Task: estimate the r²SCAN+D4 result for γ-copper iodide (F4̄3m).
Answer: volume of the unit cell (8 atoms) 215.2 Å³

Task: estimate the HSE06 result for tetragonal intermetallic TaNb₅Co₂ (I4/mmm).
Answer: cell volume 254.7 Å³ and number of atoms in the cell 16

Task: estimate the HSE06 result for hexagonal titanium molybdenum lead carbide TiMoPbC (P6₃mc).
Answer: unit cell volume (8 atoms) 122.6 Å³

Task: estimate the r2SCAN result for CuBS2 (P41212).
Answer: cell volume 236.2 Å³ and number of atoms in the cell 16

Q: What does r2SCAN give for tetragonal gadolinium nickel antimonide GdNiSb₂ (P4/nmm)?
A: The unit cell volume is 180.7 Å³, the number of atoms in the cell is 8 and the volume per atom is 22.59 Å³.

Q: What does rVV10 give for monoclinic PSb₂Te₃ (Cm)?
A: The unit cell volume is 1520 Å³ and the number of atoms in the cell is 48.

Q: What does r2SCAN give for Fe3P (I-4)?
A: The volume of the conventional unit cell is 363.5 Å³ and the number of atoms in the cell is 32.

Task: estimate the PBEsol result for CaCu5-type Cu₅Y.
Answer: unit-cell volume (6 atoms) 85.88 Å³

Task: estimate the PBEsol result for cubic scandium magnesium zinc oxide Sc₆MgZnO₂ (Fm3̄m).
Answer: unit-cell volume (40 atoms) 670.7 Å³

Task: estimate the vdW-DF-C09 result for rhombohedral cobalt palladium selenide CoPd₃Se₆ (R3̄).
Answer: volume of the unit cell (hexagonal axes) 573.2 Å³ and number of formula units Z 3

Task: estimate the PBE0 result for alpha-pentatantalum trisilicide (I4/mcm).
Answer: cell volume (32 atoms) 503.7 Å³ and volume per atom 15.74 Å³

Task: estimate the LAK result for hexagonal intermetallic TaRu₂ (P6₄22).
Answer: conventional cell volume 143.2 Å³ and number of atoms in the cell 9

Task: estimate the r2SCAN result for orthorhombic intermetallic CaLaRhNi (Amm2).
Answer: cell volume V 181.3 Å³ and number of formula units Z 2

Q: What does r²SCAN+rVV10 give for SrRhSn4 (Cmcm)?
A: The unit cell volume (24 atoms) is 592.1 Å³.

Q: What does r2SCAN give for LiSrBO3 (P21/c)?
A: The unit cell volume (24 atoms) is 280.8 Å³.

Q: What does PBEsol give for orthorhombic indium gallium selenide InGaSe₂ (Pmn2₁)?
A: The unit cell volume is 190.6 Å³, the number of atoms in the cell is 8 and the volume per atom is 23.82 Å³.